Computed values

formula	symmetry	theory	remark	result
TaO₂(100)/tetragonal HfO₂(100) stack, fit 2	-	r2SCAN+rVV10 with HSE06 band edges	this method failed a lab check: a barrier's change between two metals on one substrate	electron barrier 1.93 eV; hole barrier 4.37 eV
Hf₃Ni₂IrGa₃ intermetallic	P6̄2m	r2SCAN	-	interband ε2 (3 eV) 16; interband ε2 (5 eV) 11
copper titanium telluride (Cu₄TiTe₄)	I4̄2m	r2SCAN	-	lowest optical phonon at the zone centre (negative if imaginary) 63.62 cm⁻¹; mean electronic relative permittivity 11.86; long-wavelength refractive index (mean over directions) 3.444
C₅H₈N₂	P2₁/c	r2SCAN+rVV10	-	elastic constant (C46) -1.1 GPa